DFT results

| Compound | Symmetry | Functional | Result |
|---|---|---|---|
| molybdenum nitride MoN | P6_3/mmc, No. 194 | PBE | unit-cell volume 80.83 Å³; number of formula units Z 4 |
| LiHg2AlCl6 | P1 | r2SCAN+rVV10 | unit-cell volume 254.5 Å³; number of formula units Z 1; volume per atom 25.45 Å³ |
| intermetallic Ca6RhAu2 | P-62m, No. 189 | r2SCAN | unit-cell volume 244.4 Å³; number of formula units Z 1 |
| intermetallic LaCuPb3 | Pm-3m, No. 221 | r2SCAN | unit-cell volume (Z = 1) 144.2 Å³ |
| cesium sodium aluminum hydride Cs2NaAlH6 | Fm-3m, No. 225 | PBEsol | unit-cell volume (40 atoms) 608.9 Å³; volume per atom 15.22 Å³ |
| HgZnGeS4 | I-4, No. 82 | r2SCAN+rVV10 | unit-cell volume (14 atoms) 307.4 Å³; volume per atom 21.96 Å³ |
| Zr2O2N | P-3m1, No. 164 | r2SCAN | unit-cell volume 58.80 Å³; number of atoms in the cell 5 |
| copper niobium oxide CuNbO3 | C2/m, No. 12 | HSE06 | unit-cell volume 562.0 Å³; number of formula units Z 8 |
| cesium sodium zinc sulfide CsNaZnS2 | C2/c, No. 15 | optPBE-vdW | unit-cell volume (20 atoms) 541.1 Å³ |
| cadmium manganese iodide CdMn2I6 | C2/m, No. 12 | r2SCAN+U+rVV10 | unit-cell volume 702.9 Å³; number of formula units Z 2 |
| C10H9N3O4 | P-1, No. 2 | r2SCAN+rVV10 | unit-cell volume 469.6 Å³; number of formula units Z 2 |
| intermetallic AuAg2Cu2In7 | P2, No. 3 | r2SCAN | unit-cell volume (Z = 1) 246.5 Å³ |